Task: estimate the PBEsol result for Au4AgBi in C2/m.
Answer: unit cell volume (12 atoms) 227.0 Å³

Q: What does MACE-MPA-0 (machine-learned potential) give for RuPtCuAl in Pmmm?
A: The unit cell volume is 54.14 Å³, the number of atoms in the cell is 4 and the volume per atom is 13.53 Å³.

Q: What does HSE06 give for TaNbAu10 in C2/m?
A: The volume of the conventional unit cell (24 atoms) is 421.5 Å³.

Q: What does PBE give for BaNdCr2O6 in P4/mmm?
A: The unit cell volume (Z = 1) is 118.0 Å³ and the volume per atom is 11.80 Å³.

Task: estimate the SevenNet-l3i5 (machine-learned potential) result for Cs2HfPAs in Immm (remark: doubtful: it relaxed to a cell whose proportions differ from the given one's by over 8%).
Answer: cell volume V 449.0 Å³ and number of atoms in the cell 10

Task: estimate the r2SCAN result for Na2AlH5 in P4/mmm.
Answer: unit cell volume 96.48 Å³ and number of formula units Z 1

Task: estimate the r2SCAN+U result for NaCrTc2O6 in R3, rhombohedral.
Answer: cell volume V (hexagonal axes, 30 atoms) 326.1 Å³

Task: estimate the r2SCAN+U result for Ca8ZnCo3Si8O28 in P-4.
Answer: unit cell volume 612.5 Å³ and number of atoms in the cell 48

Q: What does r2SCAN+rVV10 give for Sr3(BO3)2 in R-3c, rhombohedral?
A: The cell volume (hexagonal axes) is 874.5 Å³ and the number of atoms in the cell is 66.

Q: What does r2SCAN give for Y6AsBi3Sb2 in C2, monoclinic?
A: The unit cell volume (24 atoms) is 715.9 Å³ and the volume per atom is 29.83 Å³.

Q: What does PET-OMAD-S (machine-learned potential) give for Mg2AgAu in P4/mmm, tetragonal?
A: The volume of the conventional unit cell is 69.62 Å³, the number of atoms in the cell is 4 and the volume per atom is 17.40 Å³.

Q: What does r2SCAN give for VFeCu4 in Cmmm, orthorhombic (remark: doubtful)?
A: The unit cell volume (Z = 2) is 143.8 Å³.

Q: What does r2SCAN give for NaSn4 in I4/m, tetragonal?
A: The unit cell volume is 282.9 Å³ and the number of formula units Z is 2.

Q: What does r2SCAN+D3 give for Cs3O in P6_3/mcm, hexagonal?
A: The volume of the unit cell is 494.6 Å³, the number of formula units Z is 2 and the volume per atom is 61.83 Å³.

Task: estimate the PBE result for Mg2Sc2InGaC4 in I-42m.
Answer: volume of the conventional unit cell 313.5 Å³ and number of formula units Z 2

Q: What does r2SCAN-L give for MgGa2 in P6/mmm?
A: The unit cell volume (Z = 1) is 54.32 Å³.

Q: What does r2SCAN+rVV10 give for Rb2PbO3 in Cmc2_1, orthorhombic?
A: The volume of the unit cell is 479.0 Å³ and the number of formula units Z is 4.

Q: What does r2SCAN give for Ti4As3 in I-43d, cubic?
A: The unit cell volume is 450.0 Å³, the number of atoms in the cell is 28 and the volume per atom is 16.07 Å³.

Q: What does r2SCAN give for TiHf2O6 in C222?
A: The unit cell volume is 410.8 Å³ and the number of formula units Z is 2.

Q: What does MEAM (force field) give for Fe3Pt in P6_3/mmc, hexagonal?
A: The unit cell volume (Z = 4) is 201.5 Å³.

Q: What does PET-OMat-S (machine-learned potential) give for Mg2CdPb in F-43m, cubic?
A: The cell volume is 402.8 Å³ and the number of formula units Z is 4.

Task: estimate the rev-vdW-DF2 result for Mo3SSe5 in P3m1, trigonal.
Answer: volume of the conventional unit cell (9 atoms) 177.4 Å³ and volume per atom 19.71 Å³

Q: What does PET-MAD-S 1.6 (machine-learned potential) give for YSc2Al2N5 in I4mm?
A: The unit-cell volume (Z = 2) is 224.5 Å³ and the volume per atom is 11.22 Å³.

Q: What does r2SCAN give for InAlSnO4 in Pc?
A: The cell volume is 366.5 Å³ and the number of formula units Z is 4.